Crystal; Symmetry; Functional; Remark; Result
ordered Sn₀.₄Ge₀.₆; R3m; HSE06; -; cell volume (hexagonal axes, 30 atoms) 829.4 Å³
Hf2TaCN2; I4mm; vdW-DF3-opt1; -; "unit cell volume 136.7 Å³; number of formula units Z 2"
Li₃Ba₃Sm₂ScO₉; C2/c; r²SCAN+rVV10; -; "volume of the unit cell (72 atoms) 1038 Å³; volume per atom 14.42 Å³"
SnC₃Si₈; Cm; PBE; -; "unit cell volume 412.2 Å³; number of formula units Z 2"
GdFClI; R3m; HSE06+D3(BJ); -; "unit cell volume (hexagonal axes) 290.8 Å³; number of formula units Z 3"
silver metaniobate; P4mm; LDA; -; unit cell volume (Z = 1) 59.77 Å³
KAu2P; I-42d; r²SCAN; -; conventional cell volume (Z = 4) 489.2 Å³
Nb₃N₅; Cmcm; revPBE; -; "cell volume (32 atoms) 421.8 Å³; volume per atom 13.18 Å³"
HfWTi₂O₈; Pmmm; PBE; -; "conventional cell volume 136.9 Å³; number of formula units Z 1"
CrMg₆; Fm3̄m; PET-OMat-S (machine-learned potential); not the ground state; cell volume (Z = 4) 636.6 Å³
Au₂HgSiS₄; I4̄2m; WC; -; "volume of the conventional unit cell 347.9 Å³; number of formula units Z 2"
GdMg₂Tl₅; P4/mmm; r²SCAN; -; "conventional cell volume 212.5 Å³; number of atoms in the cell 8"